First-principles data

Task: estimate the r²SCAN with HSE06 band edges result for the v_Bi defect in monoclinic Sr4Bi2O9 in P21/c (2b lattice site, (x, y, z) = (0.5, 0, 0), host decomposition phases as chemical reservoirs) (remark: further charges may be stable).
Answer: formation energy in the +2 charge state with the Fermi level at the valence band maximum 2.81 eV, formation energy in the +1 charge state with the Fermi level at the valence band maximum 4.07 eV, formation energy in the 0 charge state with the Fermi level at the valence band maximum 5.26 eV, formation energy in the -1 charge state with the Fermi level at the valence band maximum 6.70 eV and formation energy in the -2 charge state with the Fermi level at the valence band maximum 8.52 eV